{"compound": "I8 K2 Mn3", "space_group": "C2/m", "method": "r2SCAN+U+rVV10", "principal component of the electric field gradient at the potassium site [×10²¹ V/m²]": -1.31, "K-site field-gradient asymmetry parameter": 0.01, "modulus of the potassium nuclear quadrupole coupling e²Qq/h [MHz]": 1.91, "max. NQR freq. (K) [MHz]": 0.957}
{"compound": "a-ZnSiInOx (Zn:Si:In = 74:14:12)", "method": "r2SCAN+rVV10", "remark": "a learned potential made the glass; this method failed its lab check; its conductivities tend to be low", "κAF at 100 K [W/m-K]": 0.439, "κAF at 150 K [W/m-K]": 0.555, "κAF at 200 K [W/m-K]": 0.629, "κAF at 250 K [W/m-K]": 0.679, "κAF at 400 K [W/m-K]": 0.755, "κAF at 500 K [W/m-K]": 0.778}
{"compound": "C7 Ge5 Ti2", "space_group": "R3m", "method": "DFT-r2SCAN", "lowest ω_opt(Γ) (< 0 if imaginary) [cm^-1]": 56.73}
{"compound": "ordered Hf0.5Zr0.5OSe", "space_group": "Pmm2", "method": "HSE06@PBE", "calculated largest gap near EF [eV]": 1.806, "calculated ε(lowest unoccupied) − ε(highest occupied) [eV]": 1.806}
{"compound": "As3 Bi1 Rh4 Sr2", "space_group": "P-4m2", "method": "DFT-r2SCAN", "mean atomic volume [Å³/atom]": 20.0}
{"compound": "DySCl", "space_group": "P21/c", "method": "r2SCAN+rVV10", "formation energy from the elements [eV atom⁻¹]": -2.57}
{"compound": "Cl4 Co1 K1 Na1", "space_group": "P21/m", "method": "r2SCAN+U+rVV10", "modulus of the sodium nuclear quadrupole coupling e²Qq/h [MHz]": 1.08, "max. NQR freq. (Na) [MHz]": 0.618, "principal component of the electric field gradient at the cobalt site [×10²¹ V/m²]": -1.71, "Co-site field-gradient asymmetry parameter": 0.87, "modulus of the cobalt nuclear quadrupole coupling e²Qq/h [MHz]": 17.4, "max. NQR freq. (Co) [MHz]": 3.43}
{"compound": "Cu2Al2TeSe3", "space_group": "C2", "system": "interstitial H, in the growth that favours it most", "method": "r2SCAN with HSE06 band edges", "defect formation enthalpy with the Fermi energy at midgap [eV]": 1.64}